Computed values

Calculations on NbMnCo4 (space group F-43m) with GGA-PBEsol yield a minority-spin electron-phonon coupling constant λ of 0.68 and a λ<sub>tr</sub> (minority spin) of 0.70.